Calculated properties

Formula & Space group & System & Functional & Remark & Seebeck coefficient at 600 K (doping 1e+18 per cm³) [μV/K] & Seebeck coefficient at 600 K (doping 1e+19 per cm³) [μV/K] & Seebeck coefficient at 600 K (doping 1e+20 per cm³) [μV/K] & Seebeck coefficient at 600 K (doping 1e+21 per cm³) [μV/K] \\
\hline
rubidium hexafluoroplatinate(IV) (Rb2PtF6) & P-3m1, #164 & electrons in the conduction band & HSE06+SOC & The electrons are so heavy that they may hop rather than move in bands, which the calculation assumes & -824 & -626 & -427 & -226 \\